First-principles data

Q: What does DFT-r2SCAN give for TiBiSb in Fmmm?
A: The states at Fermi level with spin-orbit coupling is 0.31 per eV per atom.

Task: estimate the DFT-r2SCAN result for Li3InU3Se8 in R-3m.
Answer: states at Fermi level with spin-orbit coupling 0.26 per eV per atom

Task: estimate the r2SCAN+rVV10 result for Ba2SrSnN in P4/mmm.
Answer: states at Fermi level with spin-orbit coupling 0.61 per eV per atom

Q: What does DFT-r2SCAN give for Pt4Au5 in I4/mmm?
A: The states at Fermi level with spin-orbit coupling is 0.61 per eV per atom.

Q: What does DFT-r2SCAN give for Mn2AuS4 in Fd-3m?
A: The states at Fermi level with spin-orbit coupling is 0.45 per eV per atom.

Q: What does r2SCAN+U give for Mg2FeIrO6 in R3?
A: The states at Fermi level with spin-orbit coupling is 0.06 per eV per atom.

Q: What does r2SCAN+rVV10 give for LiPu2Cl6 in P21/c?
A: The states at Fermi level with spin-orbit coupling is 1.12 per eV per atom.

Task: estimate the DFT-r2SCAN result for Pt5GeSi in P4/mmm.
Answer: states at Fermi level with spin-orbit coupling 0.13 per eV per atom

Task: estimate the DFT-r2SCAN result for Cs4RbAu2H in C2/m.
Answer: states at Fermi level with spin-orbit coupling 0.57 per eV per atom

Q: What does r2SCAN+rVV10 give for TlCu2OsCl8 in P-1?
A: The states at Fermi level with spin-orbit coupling is 0.15 per eV per atom.

Task: estimate the DFT-r2SCAN result for Pd12PtCu6 in R-3.
Answer: states at Fermi level with spin-orbit coupling 1.14 per eV per atom

Task: estimate the DFT-r2SCAN result for Ti4TaFe5 in P4/mmm.
Answer: states at Fermi level with spin-orbit coupling 0.41 per eV per atom and cohesive energy with spin-orbit coupling 5.09 eV/atom

Q: What does DFT-r2SCAN give for ZrRh4Sn6 in I-42m?
A: The states at Fermi level with spin-orbit coupling is 0.40 per eV per atom.

Q: What does DFT-r2SCAN give for UPtIn in P-62m?
A: The states at Fermi level with spin-orbit coupling is 0.82 per eV per atom.

Task: estimate the DFT-r2SCAN result for CuAu5Si in P4/mmm.
Answer: states at Fermi level with spin-orbit coupling 0.30 per eV per atom

Task: estimate the r2SCAN+rVV10 result for CuInZrTe3 in Cmcm.
Answer: states at Fermi level with spin-orbit coupling 0.07 per eV per atom

Q: What does DFT-r2SCAN give for Pd8Sn2Bi in Immm?
A: The states at Fermi level with spin-orbit coupling is 0.36 per eV per atom.

Task: estimate the r2SCAN+rVV10 result for Rb3CeTh2Se6 in C2/m.
Answer: states at Fermi level with spin-orbit coupling 0.73 per eV per atom

Task: estimate the DFT-r2SCAN result for Ca6Zn5Sn in Immm.
Answer: states at Fermi level with spin-orbit coupling 0.51 per eV per atom

Q: What does DFT-r2SCAN give for Co2Pt in Immm?
A: The states at Fermi level with spin-orbit coupling is 0.99 per eV per atom and the cohesive energy with spin-orbit coupling is 4.85 eV/atom.

Task: estimate the DFT-r2SCAN result for Ba2Ni4Ga3Sn in P-4m2.
Answer: states at Fermi level with spin-orbit coupling 0.61 per eV per atom

Q: What does DFT-r2SCAN give for Sc5Hf3N8 in R-3m?
A: The states at Fermi level with spin-orbit coupling is 0.20 per eV per atom and the cohesive energy with spin-orbit coupling is 6.93 eV/atom.

Task: estimate the DFT-r2SCAN result for YPdPtIn in P-3m1.
Answer: states at Fermi level with spin-orbit coupling 0.56 per eV per atom

Q: What does DFT-r2SCAN give for MgZrPtZn in F-43m?
A: The states at Fermi level with spin-orbit coupling is 0.45 per eV per atom and the cohesive energy with spin-orbit coupling is 4.19 eV/atom.